r²SCAN predicts that NaSrP (Pnma) has a zero-frequency permittivity ε(0) used in polaron modelling of 15.7.